DFT results

* Ta<sub>5</sub>VCo<sub>10</sub> [Immm, No. 71]: PBEsol unit cell volume (32 atoms) 398.0 Å³
* Co<sub>3</sub>Zn<sub>2</sub> [R-3m, No. 166]: r²SCAN conventional cell volume (hexagonal axes, Z = 3) 176.2 Å³
* YPtAuAg [I-4m2, No. 119]: LDA unit cell volume 141.5 Å³, number of atoms in the cell 8, volume per atom 17.69 Å³
* Sm<sub>2</sub>Ti<sub>2</sub>O<sub>5</sub>S<sub>2</sub> [I4/mmm, No. 139]: rVV10 volume of the conventional unit cell (22 atoms) 346.9 Å³, volume per atom 15.77 Å³
* Na<sub>7</sub>AgSi<sub>8</sub>O<sub>8</sub>N<sub>8</sub> [P1, No. 1]: r²SCAN+rVV10 volume of the conventional unit cell (Z = 1) 367.0 Å³
* Hf6CoGa2 [P-62m]: r²SCAN volume of the unit cell 171.7 Å³, number of formula units Z 1, volume per atom 19.08 Å³
* Sr<sub>2</sub>(CN<sub>2</sub>)Cl<sub>2</sub> [C2/m, No. 12]: r²SCAN cell volume V 296.8 Å³, number of atoms in the cell 14
* Lu<sub>4</sub>Ni<sub>3</sub>O<sub>9</sub> [P-1, No. 2]: r²SCAN cell volume V (Z = 1) 184.0 Å³
* BaRh<sub>3</sub>Ni<sub>2</sub> [P6/mmm, No. 191]: r²SCAN conventional cell volume 100.4 Å³, number of atoms in the cell 6
* Hg<sub>5</sub>S<sub>4</sub>Se [Imm2, No. 44]: Stillinger-Weber (force field) conventional cell volume 513.6 Å³, number of formula units Z 2, volume per atom 25.68 Å³
* Hf6PtAl2 [P-62m]: PET-MAD-S 1.6 (machine-learned potential) volume of the conventional unit cell 181.0 Å³, number of formula units Z 1, volume per atom 20.12 Å³
* VS<sub>2</sub> [Pa-3, No. 205]: rev-vdW-DF2 unit cell volume (12 atoms) 199.4 Å³, volume per atom 16.62 Å³
* TiTc<sub>3</sub>O<sub>12</sub> [R3, No. 146]: r²SCAN unit cell volume (hexagonal axes) 597.1 Å³, number of atoms in the cell 48, volume per atom 12.44 Å³
* Be<sub>2</sub>Zr [Cmmm, No. 65]: r²SCAN volume of the conventional unit cell (6 atoms) 81.90 Å³
* Y3AsBi2 [P-3m1]: HSE06 cell volume V (6 atoms) 173.3 Å³
* AgAlSe<sub>2</sub> [P3m1, No. 156]: HSE06 conventional cell volume (4 atoms) 85.74 Å³, volume per atom 21.44 Å³